PET-OMAD-S (machine-learned potential) run on SbAlP2 in P3m1 finished: conventional cell volume (Z = 1) = 100.7 Å³, volume per atom = 25.18 Å³
PBE+D3(BJ) run on CaCl2 in R-3m finished: conventional cell volume (hexagonal axes) = 244.5 Å³, number of atoms in the cell = 9
RPBE run on Al2InSb3 in P3m1 finished: cell volume (6 atoms) = 197.6 Å³, volume per atom = 32.93 Å³
EAM (force field) run on FePt2Ni in P4/mmm finished: unit cell volume = 50.90 Å³, number of formula units Z = 1, volume per atom = 12.73 Å³
r²SCAN run on Sn8Ba2Sb in P-1 finished: volume of the unit cell = 341.4 Å³, number of formula units Z = 1, volume per atom = 31.04 Å³
r²SCAN run on La2TeO6 in P2_1/c finished: volume of the unit cell (18 atoms) = 277.2 Å³
r2SCAN+rVV10 run on Ga2GeS4 in P-3m1 finished: conventional cell volume (7 atoms) = 149.7 Å³
GFN1-xTB (tight binding) run on B2PN in P-4m2 finished: unit-cell volume = 35.47 Å³, number of atoms in the cell = 4
GGA-PBEsol run on ZnCdMg2S4 in R3m finished: unit cell volume (hexagonal axes, 24 atoms) = 421.6 Å³
rVV10 run on KCN in Pmmn finished: cell volume (Z = 2) = 130.9 Å³, volume per atom = 21.81 Å³
r²SCAN run on In2MgLa3 in P4/mmm finished: unit cell volume (6 atoms) = 188.0 Å³
r²SCAN run on NiCu2Be3 in P-3m1 finished: volume of the conventional unit cell (6 atoms) = 55.62 Å³
r2SCAN+rVV10 run on VFrS2 in C2/c finished: volume of the unit cell (Z = 4) = 486.7 Å³, volume per atom = 30.42 Å³
HSE06+D3(BJ) run on In2Si2Te3S3 in Cm finished: unit cell volume = 498.7 Å³, number of formula units Z = 2, volume per atom = 24.94 Å³
DFT-LDA run on Bi2Mg2Ba in P-3m1 finished: volume of the unit cell = 162.8 Å³, number of atoms in the cell = 5, volume per atom = 32.56 Å³
r2SCAN+rVV10 run on Ni6Bi3S5 in Cm finished: unit cell volume = 479.9 Å³, number of atoms in the cell = 28
r²SCAN run on BiLuBa2O6 in Fm-3m finished: unit-cell volume (40 atoms) = 621.2 Å³
r2SCAN+D3(BJ) run on Mo3HfN4 in I4/mmm finished: cell volume (Z = 2) = 166.0 Å³
PET-OMat-S (machine-learned potential) run on Rb2CsP in Fm-3m finished: unit-cell volume (16 atoms) = 627.0 Å³, volume per atom = 39.18 Å³
HSE run on double perovskite Ba2MnWO6 in Fm-3m finished: conventional cell volume (40 atoms) = 551.6 Å³
PET-OMat-S (machine-learned potential) run on In2Cu2Pb3 in P2/m finished: unit cell volume (Z = 1) = 175.0 Å³, volume per atom = 24.99 Å³
MACE-MPA-0 (machine-learned potential) run on Ta2SiC in P4/mmm finished: unit cell volume (Z = 1) = 54.67 Å³
TPSS run on SrCs2H4 in I4/mmm finished: unit cell volume = 367.4 Å³, number of formula units Z = 2
r²SCAN run on Ta6AgAu in P4/mmm finished: cell volume V (16 atoms) = 285.2 Å³, volume per atom = 17.83 Å³
GGA-PBE run on SnNiCu2 in F-43m finished: cell volume V = 223.9 Å³, number of formula units Z = 4
r²SCAN run on CuAsTeSe in P21/m finished: unit-cell volume (Z = 2) = 194.0 Å³
r²SCAN run on Mn13Si3 in P4mm finished: cell volume V = 200.6 Å³, number of atoms in the cell = 16
rSCAN run on alpha-WC finished: unit cell volume = 20.86 Å³, number of formula units Z = 1
r²SCAN run on Co3V in R-3m finished: volume of the conventional unit cell (hexagonal axes) = 378.0 Å³, number of formula units Z = 9
r²SCAN run on Mg5ZnO6 in Amm2 finished: conventional cell volume = 265.2 Å³, number of atoms in the cell = 24
SevenNet-0 (machine-learned potential) run on CuRb5Sb2 in R-3m finished: volume of the unit cell (hexagonal axes, 24 atoms) = 954.1 Å³, volume per atom = 39.76 Å³
N12 run on CaB2O4 in Cccm finished: unit cell volume = 263.8 Å³, number of formula units Z = 4, volume per atom = 9.423 Å³